crystal, space group, case, method, density of states within about 0.4 eV of the Fermi energy [states/eV per atom]
monoclinic Ge6Si5C3, Cm, +2% uniaxial strain parallel to [001], MS-PBEl, 0.061